First-principles data

formula & symmetry & theory & result \\
\hline
triclinic PaCrBi2O6 & P1 & r2SCAN+U & electron mass (at 10° from [1−1−1]) 2.3 m_e; electron mass (at 12° from [110]) 4.8 m_e; electron mass (at 6° from [01−1]) 5.6 m_e \\
PH4I & P4/nmm & r2SCAN+rVV10 & electron mass (in the ab plane) 0.47 m_e; electron mass (along c) 0.72 m_e \\
monoclinic ordered Cs0.5K1.5CdSn & Pm & DFT (r2SCAN) & electron mass (along b) 0.31 m_e; electron mass (at 14° from [10−1]) 0.65 m_e; electron mass (at 17° from [101]) 1.9 m_e \\
Ba2ScO3F & P4/nmm & DFT (r2SCAN) & electron mass (in the ab plane) 0.55 m_e; electron mass (along c) 1.4 m_e \\
monoclinic PbLi2GeSe2S2 & C2 & DFT (r2SCAN) & electron mass (at 4° from the normal to the ab plane) 0.29 m_e; electron mass (along b) 0.58 m_e; electron mass (at 4° from a) 0.96 m_e \\
triclinic CuAg2CeCl8 & P-1 & r2SCAN+rVV10 & electron mass (at 20° from [01−1]) 20 m_e; electron mass (at 10° from [011]) 44 m_e \\
Hf3N4 & R-3m & DFT (r2SCAN) & electron mass (in the ab plane) 0.58 m_e; electron mass (along c) 0.79 m_e \\
tetragonal InAuS2 & I-42m & r2SCAN+rVV10 & electron mass (in the ab plane) 0.77 m_e; electron mass (along c) 0.73 m_e \\
Na3Ni5O10 & P-1 & r2SCAN+U & electron mass (at 22° from [1−1−1]) 1.4 m_e; electron mass (at 24° from [111]) 3.4 m_e; electron mass (at 16° from [01−1]) 5.8 m_e \\
KThF5 & C2/c & DFT (r2SCAN) & electron mass (along c) 6.9 m_e \\
rhombohedral HfNF & R-3m & DFT (r2SCAN) & electron mass (in the ab plane) 0.64 m_e \\
orthorhombic CuBaF5 & Imma & DFT (r2SCAN) & electron mass (along b) 1.8 m_e \\
monoclinic TaAgCa2O6 & P2_1/m & DFT (r2SCAN) & electron mass (along b) 1.0 m_e; electron mass (at 6° from [101]) 1.5 m_e; electron mass (at 5° from [10−1]) 5.3 m_e \\
monoclinic InSc2Na3O6 & C2/m & DFT (r2SCAN) & electron mass (along b) 0.46 m_e; electron mass (along a) 0.46 m_e; electron mass (normal to the ab plane) 0.61 m_e \\
KLi2SrH5 & P4/mmm & DFT (r2SCAN) & electron mass (in the ab plane) 0.55 m_e \\
rhombohedral SnNp3K2S8 & R3m & r2SCAN+rVV10 & electron mass (in the ab plane) 24 m_e; electron mass (along c) 26 m_e \\